DFT results

| Crystal | Symmetry | System | Method | Remark | Result |
|---|---|---|---|---|---|
| wurtzite CdTe | P6$_{3}$mc | self-trapped hole (STH) | r2SCAN+rVV10 | no self-trapped carrier was found | trapping energy 0.00 eV |
| monoclinic K$_{3}$Y$_{2}$BiS$_{6}$ | C2/m | - | r2SCAN+rVV10 | - | electron density of states mass 1.5 m_e; effective density of conduction states at 300 K 4.4e+19 per cm³; distance to the next conduction band 0.33 eV; hole mass 1.7 m_e; hole density of states mass 7.3 m_e; effective density of valence states at 300 K 4.9e+20 per cm³ |
| orthorhombic BaMn$_{2}$AsN | Cmcm | - | DFT-r2SCAN | - | shear modulus 49 GPa; Young's modulus 117 GPa |
| ZrPdZn11 | C2/m | - | DFT-r2SCAN | - | interband ε2 (3 eV) 23; interband ε2 (5 eV) 6.1 |
| Ni3Pd3Pt | R-3 | - | DFT-r2SCAN | - | nearest neighbours (Ni–Pt) 2.55 Å; nearest neighbours (Ni–Pd) 2.56 Å |
| La5Ta2O12 | C2/m | - | DFT-r2SCAN | - | hole mass (along b) 2.5 m_e |
| trigonal InGaAl4As6 | No. 156 | neutral Al monovacancy (site 4 of 4), 48-atom cell, from the pure elements | SevenNet-l3i5 (machine-learned potential) | - | defect formation energy 2.38 eV |
| orthorhombic Sc$_{4}$Ga$_{3}$Sn | Pmm2 | - | DFT-r2SCAN | - | states at the Fermi level 0.79 per eV per atom |
| tetragonal LiHg$_{2}$BSe$_{4}$ | I$\bar{4}$ | - | PBE0 | - | calculated band gap 2.28 eV |
| monoclinic Fe$_{7}$Co | P2/m | - | DFT-r2SCAN | - | plasma frequency 6.22 eV; rms Fermi velocity 5.24 ×10⁵ m/s; resistivity times mean free path 8.84 ×10⁻¹⁶ Ω m²; lowest plasma frequency 6.16 eV; highest plasma frequency 6.32 eV; resistivity times mean free path along best axis 8.33 ×10⁻¹⁶ Ω m² |
| monoclinic Zn(NH$_{3}$)$_{2}$Cl | C2/c | - | r2SCAN+rVV10 | - | quadrupole coupling size (N) 2.16 MHz; highest NQR line (N) 1.68 MHz; field gradient Vzz (Cl) -4.15 ×10²¹ V/m²; field gradient's asymmetry (Cl) 0.28; quadrupole coupling size (Cl) 8.21 MHz; highest NQR line (Cl) 4.15 MHz |
| γ-BiB$_{3}$O$_{6}$ | - | lead dopant on a bismuth site (Pb$_{\mathrm{Bi}}$) | DD-RSH-CAM | - | transition level above valence band (+1/0) 0.95 eV; transition level below conduction band (+1/0) 5.11 eV; transition level above valence band (0/-1) 1.66 eV; transition level below conduction band (0/-1) 4.40 eV |
| tetragonal La$_{5}$ZnGe$_{2}$ | I4/mcm | - | DFT-r2SCAN | - | energy of formation -0.59 eV/atom |
| NiAs-type RhBi | P6$_{3}$/mmc | (10$\bar{1}$1) surface plane, top layer a half-occupied layer of Rh, then Bi | DFT-r2SCAN | - | tensile surface stress averaged over directions 0.4 N/m |
| orthorhombic SrAuZn$_{2}$Sn | Imm2 | - | N12 | - | energy of formation -0.34 eV/atom |
| tetragonal BaSm$_{2}$FeS$_{5}$ | I4/mcm | - | DFT-r2SCAN | - | field gradient Vzz (Ba) -4.02 ×10²¹ V/m²; field gradient's asymmetry (Ba) 0.00; quadrupole coupling size (Ba) 22.9 MHz; highest NQR line (Ba) 11.5 MHz; field gradient Vzz (Fe) -5.03 ×10²¹ V/m²; field gradient's asymmetry (Fe) 0.01 |